Calculated properties

crystal	space group	functional	remark	result
monoclinic PdTeO₃	P2₁/m, #11	rev-vdW-DF2	-	cell volume (10 atoms) 150.7 Å³
tetragonal La₂AsS	P4/mmm, #123	AM05	-	cell volume (4 atoms) 107.4 Å³
BiGaCl4	Cm	optB86b-vdW	-	cell volume (12 atoms) 344.8 Å³
trigonal HfZn₃	P3̄m1, #164	r²SCAN	-	cell volume (Z = 20) 1276 Å³
orthorhombic Ba₂GdInSe₅	Cmc2₁, #36	PBE0	-	cell volume (Z = 4) 1100 Å³
orthorhombic Rb₄PdO₃	Imma, #74	r²SCAN	-	cell volume 717.1 Å³; number of atoms in the cell 32; volume per atom 22.41 Å³
chalcopyrite CdGeP2	I-42d	PBE+D3	-	cell volume 355.7 Å³; number of formula units Z 4
CsSbCl6	F-43m	HSEsol	-	cell volume (Z = 4) 1117 Å³
trigonal TiPtS₃Se	P3m1, #156	optB88-vdW	-	cell volume (6 atoms) 119.2 Å³; volume per atom 19.87 Å³
orthorhombic tridymite (SiO₂)	C222₁, #20	rigid-ion Morse (force field)	-	cell volume (24 atoms) 365.2 Å³; volume per atom 15.22 Å³
monoclinic YTaO₄	P2₁, #4	r2SCAN+D3(BJ)-ATM	-	cell volume (12 atoms) 141.3 Å³
rhombohedral LiGa(CO₃)₂	R3̄, #148	r2SCAN+rVV10	-	cell volume (hexagonal axes, 30 atoms) 264.6 Å³; volume per atom 8.820 Å³
hexagonal TiTaAlC	P6̄m2, #187	MACE-MPA-0 (machine-learned potential)	-	cell volume (Z = 4) 226.0 Å³
tetragonal ScAu₅Zn₄	P4/mmm, #123	r²SCAN	-	cell volume (10 atoms) 163.3 Å³; volume per atom 16.33 Å³
cubic MoNi₂	Fd3̄m, #227	HSE06	doubtful: a missing or small moment may come from starting with too little spin, or none	cell volume (24 atoms) 284.2 Å³
cubic AgCuIn	F4̄3m, #216	PET-OMat-S (machine-learned potential)	-	cell volume (12 atoms) 238.7 Å³
monoclinic MnCo₃Ga₄	Cm, #8	r²SCAN	-	cell volume 204.8 Å³; number of formula units Z 2
triclinic GaHf₂O₄	P1, #1	r²SCAN	-	cell volume 977.9 Å³; number of formula units Z 11
orthorhombic MgCdZnSe₃	Imm2, #44	PBEsol	-	cell volume 305.4 Å³; number of atoms in the cell 12
monoclinic PtPdCo₂Ge₄	Pm, #6	PET-OMat-S (machine-learned potential)	-	cell volume (8 atoms) 120.5 Å³
Ta3N	P-6m2	rMS-RPBEl	-	cell volume 58.72 Å³; number of atoms in the cell 4; volume per atom 14.68 Å³
triclinic V₂AlZn₂	P1, #1	HSE06	-	cell volume (5 atoms) 70.80 Å³
triclinic FeZrF₆	P1̄, #2	r2SCAN+U	-	cell volume 124.2 Å³; number of atoms in the cell 8
hexagonal CaZnSi	P6₃/mmc, #194	r2SCAN+rVV10	-	cell volume 124.7 Å³; number of atoms in the cell 6